Simulation summary

At the r2SCAN+U level, Fe₅Tb₃O₁₂ in Ia-3d, #230 (remark: 4f levels left out) shows a theoretical minimum direct band gap of 2.32 eV.

According to r2SCAN+rVV10 and r2SCAN, beta-V₂O₅ in P2₁/m, #11 has a frequency of the strongest IR mode of 464 cm^-1, an intensity of the strongest IR band of 3687 km/mol, a ΣI_IR of 12562 km/mol and a frequency of the highest polar LO mode of 1123 cm^-1.

At the DFT-r2SCAN level, a tungsten substitutional on hafnium (W_Hf) in ZrHfO₄ in Pc, #7 (an ordered alloy) shows a metastable ε(−/2−) − Ev of 4.15 eV.

According to DFT-r2SCAN, the (001) face of Zn₄NiSc₅ in P4/mmm, #123 (outermost layer Sc, subsurface Ni) has a workfunction of 3.2 eV.

At the DFT-r2SCAN level, BeLuRbS₃ in Cmcm, #63 shows a theoretical minimum direct band gap of 3.09 eV.

At the r2SCAN+rVV10 level, InLa₃Se₂ in Immm, #71 shows a Fermi-level density of states of 0.29 per eV per atom.

At the PET-OMat-S (machine-learned potential) level, Ga2Al3PBi4 in R3m shows a compression modulus of 41 GPa.

At the DFT-r2SCAN level, BeRh₅Sc₂B₂ in P4/mbm, #127 shows a heat of formation of -0.9 eV/atom.

At the DFT-r2SCAN level, LiScB₄H₁₆ in Ccc2, #37 shows a dNN(B–H) of 1.20 Å, a dNN(Li–H) of 1.92 Å and a dNN(Sc–H) of 2.08 Å.

According to DFT-r2SCAN, the (101) face of SnAuNb₂ in I4/mmm, #139 (outermost layer a half-occupied layer of Sn, subsurface Nb) has a change in distance of the outermost Sn atoms from the slab midplane on relaxation of -0.04 Å.

At the DFT-r2SCAN level, GaNi₃La₂ in P6₃/mmc, #194 shows a G of 15.9 GPa, a Young's modulus E of 44.8 GPa, a negative ratio of transverse to axial strain of 0.41, a theoretical density of 7.16 g/cm³, a B of 83.6 GPa and a universal anisotropy index A^U of 1.2.

At the r2SCAN+rVV10 level, Ac₂LiNaO₂Te₂ in Pccm, #49 shows a magnetic moment per atom of 0.0 μB per atom.

According to DFT-r2SCAN, V₂Cr₂MgS₈ in Imm2, #44 has a hole effective mass along the b axis of 2.9 m0, a mh* (∥ a) of 3.8 m0 and a mh* along c of 4.8 m0.

According to PBE0, FeCuO₃ in R-3, #148 has a heat of formation of -1.0 eV/atom.

According to vdW-DF-cx, Sr₃BaO₈ in Pmm2, #25 has a mh* (harmonic average over directions) of 2.034 m0.

At the r2SCAN+rVV10 level, rhombohedral Bi₂Te₃ (0001) covered by wurtz-stannite Cu₂MgSiS₄ (010) shows an ideal work of separation (W_sep) of 0.26 J m-2, a shortest distance across the interface of 3.51 Å and an interface dipole (ID) of 0.02 eV.

At the DFT-r2SCAN level, the (01-12) face of rhombohedral GdOF (outermost layer OF, subsurface Gd) shows an atom-projected moment m of the Gd atoms closest to the surface of 6.83 μ_B.

According to r2SCAN+rVV10, Mg₃AsP in P2₁/m, #11 has a theoretical bandgap energy of 1.8 eV.

According to DFT-HSE06, defect chalcopyrite Ga₂MnSe₄ has a magnetic moment per atom of 0.0 μB per atom.

At the DFT-r2SCAN level, Am₄Al₆PoO₁₂ in I-43m, #217 shows a number of 3p electrons per aluminum atom in filled states of 0.7, an occupied Al 3p band centre relative to EF of -7.21 eV, a number of 6d electrons per americium atom in filled states of 0.9, an occupied Am 6d band centre relative to EF of -5.28 eV and a number of 5f electrons per americium atom in filled states of 6.9.

According to DFT-r2SCAN, ZnIrTiMg in F-43m, #216 has a G of 53.0 GPa, a Young's modulus E of 142 GPa, a negative ratio of transverse to axial strain of 0.34, a theoretical density of 9.07 g/cm³, a B of 147 GPa and a universal anisotropy index A^U of 1.5.

According to DFT-r2SCAN, SnPtRu₂Sc₄ in R-3m, #166 has a Fermi-level density of states g(EF) in the presence of SOC of 0.38 per eV per atom.

At the DFT-r2SCAN level, Sr2Cr2OSe2F2 in I4/mmm shows a VB1–VB2 splitting in the spin channel of the VBM of 0.97 eV.

At the DFT-r2SCAN level, AlAg₂LaS₄ in I222, #23 shows a theoretical density of 4.89 g/cm³, a ΔE vs. competing phases of 58 meV/atom and an atomization energy per atom of 4.35 eV/atom.